Simulation summary

| Formula | Space group | Case | Functional | Remark | Result |
|---|---|---|---|---|---|
| K4ZnF6 | No. 167 | - | r²SCAN | - | number of electrons in occupied 3p states per K atom 6.0; centre of gravity of the occupied K 3p states with respect to the top of the valence band -10.47 eV; number of electrons in occupied 3d states per Zn atom 10; centre of gravity of the occupied Zn 3d states with respect to the top of the valence band -2.79 eV; number of electrons in occupied 2p states per F atom 5.8; centre of gravity of the occupied F 2p states with respect to the top of the valence band -1.59 eV |
| ScZr4S8 | No. 166 | - | r²SCAN | - | stiffness coefficient c11 153 GPa; stiffness coefficient c12 35.2 GPa; stiffness coefficient c13 35.9 GPa; stiffness coefficient c33 90.7 GPa; stiffness coefficient c44 39.2 GPa; stiffness coefficient c14 -10.2 GPa |
| Ta3Nb4Rh | No. 123 | - | r²SCAN | - | avg. Bader vol. (Ta) 18.3 Å³; avg. Bader vol. (Nb) 16.3 Å³; avg. Bader vol. (Rh) 19.5 Å³ |
| film of InP(110) [F-43m] on InGaAs2(112) [P-4m2] [zincblende (110)], lattice match 2 | - | - | r2SCAN+rVV10 with HSE06 band edges | not checked against measurements | valence band offset (InP relative to InGaAs2) -0.50 eV; conduction band offset (InP relative to InGaAs2) 0.32 eV |
| Mn2InB2 | No. 65 | - | GGA-PBEsol | - | minimum optical phonon frequency ω_min at the Γ point (imaginary modes negative) 95.22 cm⁻¹ |
| amorphous InGaZnO4 | - | Ta on In's site, mean over sites | r²SCAN | the same calculation in HSE06 failed its lab check; a learned potential made the glass; only 1 of 6 sites gave a value | transition level ε(2+/1+) measured from the VBM 1.93 eV; transition level ε(1+/0) measured from the VBM 1.82 eV |
| LaZr4Zn5 | No. 123 | - | r²SCAN | - | electronic density of states at the Fermi level N(EF) 0.47 per eV per atom |
| MnAl5 | P-62m | - | r²SCAN | - | ε2 at 3 eV excluding the intraband (Drude) term 23; ε2 at 5 eV excluding the intraband (Drude) term 6.5 |